Simulation summary

orthorhombic Mo5Ir in No. 65 | r²SCAN | volume of the conventional unit cell 185.8 Å³ | number of atoms in the cell 12
tetragonal Ca5Ga4Sn in No. 123 | HSE | conventional cell volume (10 atoms) 256.1 Å³
orthorhombic La11YRu36Si23C in No. 38 | r²SCAN | unit-cell volume 2373 Å³ | number of formula units Z 2
hexagonal ScAgGe in No. 189 | GGA-PBEsol | cell volume 160.6 Å³ | number of formula units Z 3
tetragonal germanium(IV) selenide in No. 92 | LDA | unit cell volume 299.5 Å³ | number of formula units Z 4
monoclinic Li3Mn2NbO6 in No. 12 | r²SCAN+U | unit cell volume (24 atoms) 242.2 Å³
orthorhombic CoNiGeSi in No. 26 | MACE-MPA-0 (machine-learned potential) | volume of the conventional unit cell 101.0 Å³ | number of formula units Z 2
cubic BaSrScTiO6 in No. 216 | PBEsol+U | conventional cell volume 527.8 Å³ | number of formula units Z 4
orthorhombic Hf3GeC in No. 63 | MACE-MPA-0 (machine-learned potential) | volume of the conventional unit cell 332.2 Å³ | number of formula units Z 4 | volume per atom 16.61 Å³
tetragonal KCoO2 in No. 122 | r²SCAN+U | unit cell volume 236.2 Å³ | number of formula units Z 4
orthorhombic SnGe2O4 in No. 26 | MACE-MPA-0 (machine-learned potential) | unit cell volume 403.4 Å³ | number of atoms in the cell 28
orthorhombic WMoN2 in No. 44 | MACE-MPA-0 (machine-learned potential) | volume of the unit cell 78.90 Å³ | number of formula units Z 2 | volume per atom 9.862 Å³